First-principles data

formula	space group	system	observed	theory	result
InBN2	P-4m2	-	-	PET-OMat-S (machine-learned potential)	elastic stiffness coefficient c44 112.4 GPa; Poisson's ratio (Voigt–Reuss–Hill average) 0.274; longitudinal wave velocity of the polycrystalline aggregate 7.355 km s⁻¹; isotropic aggregate V_S 4.104 km s⁻¹; Debye temperature (elastic) 627.3 K
Rb3PSe4	I-43m	-	-	HSE06	calculated electronic band gap 2.9 eV
ScNbMn2Ge2	Pmn21	-	-	PBE	net magnetization 0.0 μB/atom
NaMgSb	P4/nmm	on the lattice of NaMgBi	-	r²SCAN	bulk elastic modulus 23 GPa
CuAu-ordered Ga2AsSb	-	uniaxially strained by +1% along [001]	-	PBE	average volume per atom 27 Å3/atom
alpha-P3N5	C2/c	-	P3N5 (amorphous): static permittivity = 4.4 (film, 298 K, plasma-deposited, independent of frequency)	HSE06	ε(0) 8
zirconium nitride fluoride (ZrNF)	F-43m	(1 1 0) surface, t_film = 7.3 Å	-	PBEsol	average nearest-neighbor distance 2.082 Å; vertical distance between the film's topmost and bottommost nuclei 6.576 Å; minimum distance between any two atoms 1.993 Å
Na2Ba2UO2S4	P-1	-	-	r2SCAN+rVV10	calculated electronic band gap 1.4 eV
HfWC	P3m1	-	-	r²SCAN	frequency of the lowest Γ-point optical mode (negative values denote imaginary frequencies) 116.9 cm⁻¹
Ta7Ge	Im-3m	-	-	PBE	theoretical density 15.63 g cm⁻³; cohesive energy E_c 7.64 eV atom⁻¹; density of states at the Fermi energy 0.72 per eV per atom
zinc thiogallate (ZnGa2S4)	P-42m	-	-	r²SCAN	Tr(κ_L)/3 of the isotopically pure material at 300 K (BTE, r2SCAN functional) 16.60 W/m·K; proportion of heat-carrying phonon scattering due to four-phonon interactions in an r2SCAN BTE calculation at 300 K 7 %
La4SbSe2S	I4/mmm	-	-	PBE	net magnetization 0.0 μB/atom